Calculated properties

Crystal	Symmetry	System	Method	Remark	Result
Mg6Sn2Ge	P-3m1	-	r2SCAN	-	incompressibility 49 GPa
PuZnKSe3	Cmcm	-	r2SCAN+rVV10	-	mean Bader effective charge QB of K 0.83 e; mean Bader effective charge QB of Zn 0.71 e; mean Bader effective charge QB of Pu 1.72 e; mean Bader effective charge QB of Se -1.09 e
AlB2-type YSi2(10-10) on top of tetragonal AlGaAs2(001) [zincblende (100)]	-	-	r2SCAN+rVV10 with HSE06 band edges	this method failed a lab check: a barrier's change between two metals on one substrate	electron injection barrier 1.44 eV; hole injection barrier 0.310 eV
PbIrSr	P4/nmm	pressurized to 4 GPa	OFR2	-	mean density of states in a window of roughly ±0.2 eV centred on EF 0.543 states/eV per atom
RbLi2CuSe2	I4mm	-	SCAN+rVV10	-	strong-absorption onset (α = 10 μm⁻¹) 3.486 eV; reflectance at 589 nm 14.74 %; refractive index at 589 nm 2.246; imaginary part of the refractive index at 589 nm 0.000; refractive index at 193 nm 1.588; imaginary part of the refractive index at 193 nm 1.484
C4Si	R3m	-	GFN1-xTB (tight binding)	-	directionally averaged hole effective mass (harmonic mean) 0.939 m_0
TaNb6	I4/mmm	-	PET-MAD-S 1.6 (machine-learned potential)	-	incompressibility 110 GPa
Ni13Fe3	Amm2	-	r2SCAN	-	mean Bader atomic volume of iron 10.3 Å3; mean Bader atomic volume of nickel 10.9 Å3
Ba2V3O9H	P2_1/m	-	r2SCAN+U	-	mean Bader effective charge QB of Ba 1.67 e; mean Bader effective charge QB of V 2.17 e; mean Bader effective charge QB of O -1.16 e; mean Bader effective charge QB of H 0.63 e
CaBiO5P	P-1	(010) face, O-terminated, with P beneath, from the bulk band edges	HSE06	-	VBM depth below vacuum 8.2 eV
SnTaSSe3	P3m1	-	optB88-vdW	-	computed energy band gap 0.0 eV
Al13Mo2	P-1	-	r2SCAN	-	mean Bader effective charge QB of Mo -2.21 e; mean Bader effective charge QB of Al 0.34 e